Crystal  Symmetry  System  Method  Remark  Result
C$_3$Nb$_4$Si  P6$_3$/mmc  -  anisotropic Eliashberg theory in r2SCAN  -  superconducting transition temperature from anisotropic Eliashberg theory with the r2SCAN functional 11.0 K
AlGaMgSe$_4$  I$\bar{4}$  electron transport  r2SCAN+SOC  -  (PF/τ)_max (300 K) 8.0 ×10¹⁰ W/(m K² s); (PF/τ)_max (600 K) 25 ×10¹⁰ W/(m K² s); (PF/τ)_max (900 K) 43 ×10¹⁰ W/(m K² s)
rhodium(III) oxide(II)  -  electron transport  HSE06+SOC  -  Seebeck coefficient at 300 K and a carrier concentration of 1e+18 cm⁻³ -651 μV/K; Seebeck coefficient at 300 K and a carrier concentration of 1e+19 cm⁻³ -453 μV/K; Seebeck coefficient at 300 K and a carrier concentration of 1e+20 cm⁻³ -262 μV/K; Seebeck coefficient at 300 K and a carrier concentration of 1e+21 cm⁻³ -104 μV/K
GaP$_2$Pd$_7$Te$_2$  I4/mmm  -  DFT (r2SCAN)  -  electron occupation of the 4d subshell per palladium atom 9.2; band center ε_4d − E$_F$ of occupied Pd states -3.44 eV; electron occupation of the 4s subshell per gallium atom 1.3; band center ε_4s − E$_F$ of occupied Ga states -6.39 eV; electron occupation of the 4p subshell per gallium atom 2.0; band center ε_4p − E$_F$ of occupied Ga states -3.84 eV
F$_6$MnTl$_2$  Fm$\bar{3}$m  -  r2SCAN+U  -  average spin moment m$_s$ per Mn site including the moments it induces 3 μ_B
aluminum oxyhydroxide  Pmn2$_1$  absolute temperature 300 K  DFT (r2SCAN)  -  median heat-carrier MFP 25 nm; median heat-carrier speed 5.5 km s⁻¹; median τ of heat-carrying phonons 4.5 ps
MoS$_4$Te$_2$W$_2$  Cm  -  HSE06+D3(BJ)  -  calculated direct band gap 1.849 eV
Rb$_2$S$_8$U$_3$Zn  R3m  -  r2SCAN+rVV10  -  effective density of states in the valence band at 300 K 1.3e+21 cm^-3; valence-band separation E$_{v1}$ − E$_{v2}$ within the VBM spin channel 0.00 eV; absolute energy difference between the majority- and minority-spin VBMs 1.66 eV
N$_4$YZr$_4$  I4/m  -  mBEEF  doubtful: it includes the strain energy of another functional's geometry  heat of formation -1.67 eV/atom
Al$_4$KLaSi$_4$  P$\bar{3}$m1  -  Meep, on r2SCAN  -  wire-grid extinction ratio (ER) at λ = 365 nm 49.4 dB; WGP transmission T (λ = 365 nm) 60 %
RbClF  I4/mmm  on the lattice of CsClF  hybrid DFT (HSE06)  -  calculated E$_{gap}$ 4.55 eV
SrBr$_2$·H$_2$O  Pnma  electron transport  r2SCAN+SOC  -  largest ratio of power factor to scattering time at 300 K with a thermopower of at least 100 μV/K in magnitude 2.4 ×10¹⁰ W/(m K² s); largest ratio of power factor to scattering time at 600 K with a thermopower of at least 100 μV/K in magnitude 6.6 ×10¹⁰ W/(m K² s); largest ratio of power factor to scattering time at 900 K with a thermopower of at least 100 μV/K in magnitude 16 ×10¹⁰ W/(m K² s)
BaO$_5$RhSr$_2$  Immm  -  DFT (r2SCAN)  -  incompressibility 118 GPa
Al$_3$GePd$_4$  R3  -  the RPA on formation and cohesion (on r2SCAN's orbitals)  -  formation energy E$_f$ at the RPA level -0.80 eV/atom; E$_{coh}$ (RPA) 4.27 eV/atom
C$_6$H$_8$FeN$_{10}$O$_2$S$_2$  C2/c  -  r2SCAN+rVV10  -  reflectance trough wavelength 420 nm; reflectivity at the bottom of the spectral dip 6 %
BHf$_5$N$_3$  P3m1  -  DFT (r2SCAN)  -  average volume per atom 13.4 Å^3/atom